When bcc Pd is calculated with r²SCAN, the unit cell volume (2 atoms) is 30.20 Å³.